DFT results

- YCu₃Te₃ [#58]: HSE06 calculated Eg^dir 0.97 eV, calculated band gap including spin-orbit coupling 0.70 eV, calculated direct gap Eg,dir with spin-orbit coupling included 0.70 eV [measured: YCu3Te3 (trigonal, P-3): band gap = 0.72 eV (thermal gap from conductivity)]